DFT results

formula	symmetry	method	result
Cu2CdGeS2Te2	Fmm2	GGA-PBEsol	unit-cell volume 747.6 Å³; number of atoms in the cell 32
CsKAuSb	Ama2	MACE-MPA-0 (machine-learned potential)	unit-cell volume 631.7 Å³; number of atoms in the cell 16
Pt3GeSe5	Cm	r²SCAN+rVV10	unit-cell volume (126 atoms) 2679 Å³; volume per atom 21.26 Å³
Rb2CaHf3O8	R-3m	r²SCAN	unit-cell volume (hexagonal axes, 42 atoms) 735.4 Å³; volume per atom 17.51 Å³
Zr7Ta8CuC16	P-1	r²SCAN	unit-cell volume 380.8 Å³; number of formula units Z 1
ordered Cd0.25Hg0.25Zn0.5Te	Cm	PET-OMat-S (machine-learned potential)	unit-cell volume 528.2 Å³; number of atoms in the cell 16; volume per atom 33.01 Å³
ZnGePAs	Cc	HSE	unit-cell volume 342.3 Å³; number of formula units Z 4; volume per atom 21.39 Å³
ThRuZnH2	P6_3/mmc	GGA-PBEsol	unit-cell volume 129.8 Å³; number of atoms in the cell 10; volume per atom 12.98 Å³
CaPbAl4O8	Imm2	r²SCAN	unit-cell volume 359.8 Å³; number of formula units Z 2
In2Se2S	Cm	r²SCAN+rVV10	unit-cell volume 252.8 Å³; number of atoms in the cell 10
Cd2Hg5Te7	R3m	GGA-PBEsol	unit-cell volume (hexagonal axes) 1445 Å³; number of formula units Z 3
InBiS2	C2/m	r²SCAN	unit-cell volume (Z = 4) 415.5 Å³; volume per atom 25.97 Å³